{"formula": "chalcopyrite CuInS2", "sg": "I-42d, #122", "xc": "HSE06", "volume of the unit cell (16 atoms) [Å³]": 344.0, "volume per atom [Å³]": 21.50}
{"formula": "orthorhombic Ba4SeTe3", "sg": "Cmmm, #65", "xc": "CAM-B3LYP", "volume of the unit cell (16 atoms) [Å³]": 687.3}